1. rhombohedral Li₁₆Ta₂ON₈ [R-3, rhombohedral]: hybrid DFT (HSE06) calculated energy gap 4.50 eV
2. trigonal NiRh₂O₆ [P-31m, trigonal]: r2SCAN+U calculated energy gap 0.00 eV
3. La2PtSe [R-3m]: DFT (PBEsol) calculated energy gap 0.00 eV
4. triclinic Nb₇Te₆ [P-1, triclinic]: DFT (r2SCAN) calculated energy gap 0.00 eV
5. orthorhombic Sr₂₃YbZr₄O₃₂ [Cmmm, orthorhombic]: DFT (r2SCAN) calculated energy gap 0.19 eV
6. tetragonal AgRu₇ [P4/mmm, tetragonal], on the lattice of AgCu7: OFR2 calculated energy gap 0.00 eV
7. monoclinic RbKAuP [P2₁/m, monoclinic]: DD-PBE0 calculated energy gap 1.75 eV
8. monoclinic Mg₄SnZnO₆ [C2/m, monoclinic]: r2SCAN+D3(BJ)-ATM calculated energy gap 1.16 eV
9. orthorhombic Sn₂F₃Br [Cmcm, orthorhombic]: hybrid DFT (HSE06) calculated energy gap 3.32 eV
10. K6V3Cl14 [P3]: r2SCAN+U+rVV10 calculated energy gap 0.16 eV
11. rhombohedral Ge₃Sn [R3m, rhombohedral]: HISS calculated energy gap 0.00 eV
12. orthorhombic BaSrCu₁₀ [Pmmm, orthorhombic]: DFT (r2SCAN) calculated energy gap 0.00 eV